With HSE, we obtain for O12 Sn3 Sr1 Ti4 (Amm2, orthorhombic) (uniaxially strained by -1.5% along [010], zero transverse strain) a calculated E_g^dir of 2.337 eV.